First-principles data

Q: What does DFT (r2SCAN) give for orthorhombic TiTaMo3 (Fmm2)?
A: The cell volume (20 atoms) is 322.8 Å³.

Q: What does DFT (PBEsol) give for TiMoSi2 (C2/m)?
A: The cell volume is 113.2 Å³ and the number of formula units Z is 2.

Q: What does PBE0 give for tetragonal Pb2MgF6 (I4/mmm)?
A: The cell volume (18 atoms) is 246.8 Å³ and the volume per atom is 13.71 Å³.

Task: estimate the r2SCAN+SOC result for tetragonal AuCd4 (I4/m).
Answer: cell volume 199.6 Å³ and number of atoms in the cell 10

Q: What does PET-OMat-S (machine-learned potential) give for trigonal AlNbC2 (P3m1) (remark: doubtful)?
A: The cell volume is 50.02 Å³ and the number of formula units Z is 1.

Q: What does DFT (r2SCAN) give for orthorhombic Ce3Ni4Si4 (Immm)?
A: The cell volume is 379.9 Å³ and the number of atoms in the cell is 22.

Q: What does DFT (PBEsol) give for monoclinic YGaAl2N4 (Cm)?
A: The cell volume is 198.8 Å³ and the number of formula units Z is 2.

Q: What does r2SCAN+rVV10 give for LiFeI4 (I-4)?
A: The cell volume (Z = 2) is 448.0 Å³ and the volume per atom is 37.33 Å³.

Q: What does r2SCAN+rVV10 give for PtGeTe (P213)?
A: The cell volume is 246.7 Å³ and the number of atoms in the cell is 12.

Q: What does DFT (r2SCAN) give for orthorhombic Co4Ni3 (Immm)?
A: The cell volume is 149.0 Å³ and the number of formula units Z is 2.

Task: estimate the r2SCAN+rVV10 result for Ba4NBr4F (I222).
Answer: cell volume (Z = 2) 633.0 Å³ and volume per atom 31.65 Å³

Q: What does DFT (r2SCAN) give for trigonal YIn2N3 (P3m1)?
A: The cell volume is 1190 Å³ and the number of atoms in the cell is 78.

Q: What does DFT-LDA give for trigonal YAl2Si2 (P-3m1)?
A: The cell volume is 96.28 Å³ and the number of atoms in the cell is 5.

Task: estimate the DFT (r2SCAN) result for cubic IrPtCuGa (F-43m).
Answer: cell volume 217.1 Å³, number of atoms in the cell 16 and volume per atom 13.57 Å³

Q: What does r2SCAN+rVV10 give for Cs2SrCd2S4 (C2/m)?
A: The cell volume (Z = 2) is 537.5 Å³.

Q: What does rev-vdW-DF2 give for AlB5N6 (Amm2)?
A: The cell volume is 235.8 Å³, the number of atoms in the cell is 24 and the volume per atom is 9.826 Å³.

Task: estimate the DFT (PBEsol) result for tetragonal La5AgS8 (I-4).
Answer: cell volume (28 atoms) 631.3 Å³

Task: estimate the DFT-LDA result for α-Zr (P63/mmc).
Answer: cell volume 43.57 Å³, number of atoms in the cell 2 and volume per atom 21.79 Å³

Q: What does DFT (PBEsol) give for orthorhombic Co2NiSiO4 (Fmm2) (remark: doubtful: it relaxed to a cell whose proportions differ from the given one's by over 8%)?
A: The cell volume (32 atoms) is 330.5 Å³ and the volume per atom is 10.33 Å³.

Task: estimate the DFT (PBE) result for Ga2CO (P3m1).
Answer: cell volume 51.20 Å³, number of formula units Z 1 and volume per atom 12.80 Å³

Task: estimate the DFT-LDA result for CuAu-type TiHg.
Answer: cell volume 34.54 Å³ and number of atoms in the cell 2

Q: What does MACE-MPA-0 (machine-learned potential) give for Fe5Co2MnPtNi (Pm)?
A: The cell volume (10 atoms) is 121.8 Å³ and the volume per atom is 12.18 Å³.

Q: What does DFT (PBE) give for rhombohedral ordered LiTa0.5Nb0.5O3 (R3)?
A: The cell volume (hexagonal axes, 30 atoms) is 325.5 Å³ and the volume per atom is 10.85 Å³.

Q: What does PET-MAD-S 1.6 (machine-learned potential) give for anatase HfO2 (I41/amd)?
A: The cell volume (Z = 4) is 168.6 Å³.